1. Zn2GeTe4 (space group I-42m): HSE06+SOC thermoelectric power of the undoped crystal parallel to the a axis at 600 K -29 μV K⁻¹, thermoelectric power of the undoped crystal parallel to the a axis at 900 K -18 μV K⁻¹, thermoelectric power of the undoped crystal parallel to the c axis at 600 K 80 μV K⁻¹, thermoelectric power of the undoped crystal parallel to the c axis at 900 K 103 μV K⁻¹
2. ZnGeO3 (space group Amm2): r2SCAN meta-GGA (remark: without LO-TO splitting) highest phonon wavenumber at q = 0 (without LO–TO splitting) 847 cm⁻¹
3. La3Pd2Au9 (space group Immm): r2SCAN meta-GGA 5d orbital population per La atom (occupied states) 2.1, occupied La 5d band center relative to the Fermi level -3.18 eV, 4f orbital population per La atom (occupied states) 0.2, occupied La 4f band center relative to the Fermi level -2.59 eV, 4d orbital population per Pd atom (occupied states) 9.4, occupied Pd 4d band center relative to the Fermi level -2.72 eV
4. AlPSiS (space group P3m1, #156), 2D sheet, 1-layer slab: PET-OMat-S+D3(BJ) (machine-learned potential) energy of cleavage 0.33 J/m2
5. K₂YbMgBi₂ (space group P-4m2, #115), at a temperature of 600 K: r²SCAN+rVV10 50% quantile of the κ_L-weighted phonon frequency distribution for a 100 nm grain size 27 cm⁻¹, 90% quantile of the κ_L-weighted phonon frequency distribution for a 100 nm grain size 63 cm⁻¹
6. V₂PdAg (space group P4/mmm, #123): HSEsol average volume per atom 13.9 Å3/atom
7. Fe₂CoSn (space group F-43m, #216): r2SCAN meta-GGA unscreened plasma energy of the conduction electrons 6.17 eV, localized surface plasmon resonance quality factor −ε_1/ε_2 at 633 nm 0.24, percentage of solar radiation absorbed by an opaque slab 39 %, visible transmittance T_vis at a film thickness of 10 nm 28 %, mean interband ε″ (800–2500 nm) 15
8. HfTaIn₄ (space group P4/mmm, #123), ε_biax = +2% in the (001) plane: DFT (PBEsol) density of electronic states g(E) within roughly 0.2 eV on either side of the Fermi level 0.521 states/eV per atom, energy relative to the unstrained structure 9.520 meV/atom, average in-plane stress (σ_xx + σ_yy)/2 (tensile > 0) 3.282 GPa